When I2 O1 (I4_1/amd, tetragonal) is calculated with HSE06+D3(BJ), the volume of the conventional unit cell (Z = 8) is 668.1 Å³ and the volume per atom is 27.84 Å³. We ran GGA-PBEsol on Li3Ba2SrAsSb2 (Amm2) and found that its volume of the conventional unit cell (Z = 2) is 517.5 Å³. We ran vdW-DF-C09 on Ge2 Pb1 Si5 (I-42m, tetragonal) and found that its volume of the conventional unit cell is 373.5 Å³ and its number of formula units Z is 2. When Al1 As3 Ga1 In1 (Imm2, orthorhombic) is calculated with GGA-PBE, the volume of the conventional unit cell is 306.4 Å³ and the number of atoms in the cell is 12. We ran GGA-PBEsol on Co1 Fe1 Pd2 (Fm-3m, cubic) and found that its volume of the conventional unit cell (Z = 4) is 211.5 Å³ and its volume per atom is 13.22 Å³. When Ir1 Na1 S1 Se1 (R3m, rhombohedral) is calculated with r²SCAN, the volume of the conventional unit cell (hexagonal axes, Z = 3) is 233.2 Å³. When Co2 Sc2 Si1 Sn1 (Fmm2, orthorhombic) is calculated with GGA-PBE, the volume of the conventional unit cell is 391.9 Å³ and the number of formula units Z is 4. When Bi1 Cr1 O3 (C2, monoclinic) is calculated with PBE+U, the volume of the conventional unit cell (40 atoms) is 624.0 Å³.